Simulation summary

hcp Ti was studied in DFT-PBEsol, where its cell volume equals 33.44 Å³ and its number of atoms in the cell equals 2.
Within LAK, body-centered cubic W is found to have a conventional cell volume (2 atoms) of 32.31 Å³.
Within r2SCAN+rVV10, CsScSe2 [No. 166] is found to have a volume of the conventional unit cell (hexagonal axes) of 344.6 Å³ and a number of formula units Z of 3.
Within rMS-RPBEl, Pt7Ru2 [No. 162] is found to have a volume of the conventional unit cell (9 atoms) of 131.6 Å³ and a volume per atom of 14.63 Å³.